Calculated properties

PbCd2Se2Te in P3m1, on the lattice of PbSn2Se2Te; DFT (r2SCAN); mean bond length between the Cd site and its 6 nearest neighbours 3.066 angstrom